At the r2SCAN meta-GGA level, Ba₂SrGa₃ (P1̄) shows a mean distance from Sr to its 6 nearest neighbours of 3.360 Å.